Calculated properties

- Ag8Al [I4/mmm]: GGA-PBEsol unit cell volume (18 atoms) 296.4 Å³, volume per atom 16.47 Å³
- Al₂ZnS₂Se₂ [Cmm2]: SevenNet-0+D3(BJ) (machine-learned potential) unit cell volume (Z = 2) 305.6 Å³
- Au₄LaGe₃ [P4/mmm]: GGA-PBEsol unit cell volume (Z = 1) 159.2 Å³, volume per atom 19.90 Å³
- LaH₃O₃ [P6₃]: GGA-PBE (remark: doubtful) unit cell volume (14 atoms) 146.7 Å³
- Zn₆Hg₃CdS₁₀ [Pm]: Stillinger-Weber (force field) unit cell volume 435.5 Å³, number of atoms in the cell 20, volume per atom 21.78 Å³
- ordered GeS₀.₈Se₀.₂ [Immm]: GGA-PBE unit cell volume (20 atoms) 411.9 Å³, volume per atom 20.60 Å³
- CoFe₅ [P2/m]: EAM (force field) unit cell volume (6 atoms) 69.65 Å³
- HgBr2 [P42/nmc]: HSE06+D3 unit cell volume 192.0 Å³, number of formula units Z 2, volume per atom 32.00 Å³